BaMgIn2 [Fm-3m] | DFT-PBEsol | calculated energy gap: 0.00 eV
AcSBr [P21/c] | r2SCAN+rVV10 | formation energy relative to the convex hull: 4 meV per atom | atomization energy per atom: 5.29 eV atom⁻¹ | mass per unit volume: 5.83 g/cm^3 | SOC-corrected formation energy: -2.479 eV atom⁻¹
GaAu11Y [C2/m] | DFT-r2SCAN | absorptive part ε_2 of the interband dielectric function averaged from 800 to 2500 nm: 47
cubic Si(110) on top of orthorhombic Ca3SiO(100) | r2SCAN+rVV10 with HSE06 band edges | valence band step from Ca3SiO to Si: -0.776 eV | conduction band step from Ca3SiO to Si: -0.213 eV
Al3InPd4 [R-3m] | DFT-r2SCAN | T_vis of a 10 nm film: 67 % | spectral width of the hyperbolic regime: 0.00 eV | absorptive part ε_2 of the interband dielectric function averaged from 800 to 2500 nm: 5.8
Hf4PdAu [P4/mmm] | DFT-r2SCAN | plasma frequency: 3.81 eV | rms band velocity at the Fermi level: 4.17 ×10⁵ m/s | interconnect figure of merit ρλ: 16.1 ×10⁻¹⁶ Ω m² | ω_p,min: 2.91 eV | max. plasma freq.: 4.18 eV | product of resistivity and electron mean free path along the most favourable axis: 13.8 ×10⁻¹⁶ Ω m²
BiHgKF6 [P-6] | DFT-PBEsol | mass per unit volume: 7.387 g/cm^3 | mean NN distance: 2.408 angstrom | unit-cell parameter a: 6.431 angstrom | cell length c: 3.531 angstrom | average of the 6 shortest interatomic distances from the K site: 2.693 angstrom
MoNbZr2C4 [R3m] | DFT-r2SCAN | interband contribution to ε_2 at 3 eV: 12 | interband contribution to ε_2 at 5 eV: 11
In2MgAgTe4 [Fmm2] | r2SCAN+rVV10 | heat of formation: -0.44 eV atom⁻¹
monoclinic MgMoO4(110)/cubic InP(110) | r2SCAN+rVV10 | work of separation: 0.347 J m⁻² | shortest film–substrate distance: 2.31 angstrom | interface dipole potential step ΔV: -0.435 eV
TiCu2N2 [P-3m1] | DFT (LDA) | cell volume per atom: 9.6 Å³/atom
MgZr [P4/nmm] | DFT-r2SCAN | plasma frequency: 4.24 eV | rms band velocity at the Fermi level: 5.22 ×10⁵ m/s | interconnect figure of merit ρλ: 15.8 ×10⁻¹⁶ Ω m² | ω_p,min: 3.41 eV | max. plasma freq.: 4.60 eV | product of resistivity and electron mean free path along the most favourable axis: 13.3 ×10⁻¹⁶ Ω m²
AlPd2La [R-3m] | DFT-r2SCAN | basal-plane ρ_e-ph at 300 K: 13.32 μΩ·cm | phonon-limited resistivity along the c axis at 300 K: 33.36 μΩ·cm | e-ph coupling constant: 0.381 | mean free path of electrons at 300 K: 7.797 nm
V11IrTi5CrSr6O48 [P1] | DFT-r2SCAN | energy relative to the most stable decomposition products: 12 meV per atom
CdSbP [C2], n-type carriers | HSE06 + spin-orbit coupling | largest ratio of power factor to scattering time at 300 K with a thermopower of at least 100 μV/K in magnitude: 3.7 ×10¹⁰ W/(m K² s) | largest ratio of power factor to scattering time at 600 K with a thermopower of at least 100 μV/K in magnitude: 15 ×10¹⁰ W/(m K² s)
CuAg2AsSe4 [I-4], n-type carriers | r2SCAN + spin-orbit coupling (remark: The undoped crystal's own electrons and holes change the coefficient by 10 μV/K or more up to 10¹⁹ per cm³ at 300 K, up to 10²⁰ at 600 K and up to 10²⁰ at 900 K, and the second set's often at heavier doping and lower temperature too. Those values hang on the gap, and on giving electrons and holes the same relaxation time. r2SCAN can close a real gap. HSE06 gives these bands a gap of 0.41 eV) | thermopower S with 1e+18 carriers/cm³ at 300 K: -71 uV/K | thermopower S with 1e+19 carriers/cm³ at 300 K: -133 uV/K | thermopower S with 1e+20 carriers/cm³ at 300 K: -83 uV/K | thermopower S with 1e+21 carriers/cm³ at 300 K: -31 uV/K
BeAg2SiTe4 [I-4] | DFT-HSE06 | calculated energy gap: 1.70 eV
Y2GeBr2 [R-3m] | DFT-HSE06 | calculated monolayer energy gap: 0.59 eV
Ti3CN2 [Immm] | PET-OMat-S (machine-learned potential) | G_H: 178.6 GPa | Hill-averaged Young's modulus: 434.2 GPa | Hill-averaged Poisson ratio: 0.216 | polycrystalline longitudinal sound velocity: 9.751 km s⁻¹ | shear sound speed (polycrystalline): 5.871 km s⁻¹ | elastic Debye temperature θ_D: 903.0 K
ZnMgTe2 [Pmn21] | DFT-HSE06 | calculated energy gap: 2.70 eV
Cu2F3 [Imm2] | DFT-HSE06 | calculated single-spin-channel band gap: 3.98 eV
Zr4Lu [I4/m] | DFT-HSE06 | frequency of the lowest Γ-point optical mode (negative values denote imaginary frequencies): 81.06 cm-1
ZnGdTlSe3 [Cmcm] | DFT-HSE06 | calculated smallest valence-to-conduction band separation at the same k-point: 2.73 eV | calculated band gap including spin-orbit coupling: 2.58 eV
In2SiTe [I-42d] | r2SCAN and r2SCAN+rVV10 (remark: signs depend on the cell's orientation) | ionic Pockels tensor component r63^ion: 0.03 pm/V | ionic Pockels tensor component r41^ion: -0.11 pm/V
SnInPtCa [Amm2] | DFT-r2SCAN | DOS(E_F): 0.30 per eV per atom
Mg2CdZnSe4 [Cm] | DFT-PBEsol | directionally averaged hole effective mass (harmonic mean): 0.306 m₀
Sn4PdNiCa2 [Amm2] | DFT-r2SCAN | electric field gradient V_zz at Ni: 1.66 ×10²¹ V/m² | EFG asymmetry parameter η at the Ni site: 0.14 | magnitude of the Ni quadrupole coupling constant: 6.50 MHz | highest zero-field quadrupole resonance frequency of the Ni nuclei: 3.26 MHz | electric field gradient V_zz at Pd: -2.52 ×10²¹ V/m² | EFG asymmetry parameter η at the Pd site: 0.72
NpS2 [Fm-3m] | DFT-r2SCAN | μ_Np: 2.96 μ_B | μ_S: -0.08 μ_B
Rh3Sr2Sb2 [C2/m] | DFT-r2SCAN | electric field gradient V_zz at Sr: -6.56 ×10²¹ V/m² | EFG asymmetry parameter η at the Sr site: 0.87 | magnitude of the Sr quadrupole coupling constant: 48.3 MHz | highest zero-field quadrupole resonance frequency of the Sr nuclei: 7.55 MHz | electric field gradient V_zz at Sb: 3.78 ×10²¹ V/m² | EFG asymmetry parameter η at the Sb site: 0.64
RbScTiBr6 [C2/c] | DFT-HSE06 | calculated smallest valence-to-conduction band separation at the same k-point: 2.21 eV
FrSbAs2O8 [P-3] | r2SCAN shifted to the HSE06 gap | n_∞: 1.70 | ε_∞: 2.89 | optical constant n at 589 nm: 1.72 | long-wavelength Δn: 0.045 | birefringence value (Δn) at λ = 589 nm: 0.049 | Abbe number V_d: 41
SnZnF6 [P-31c] | DFT-r2SCAN | heat of formation: -2.68 eV atom⁻¹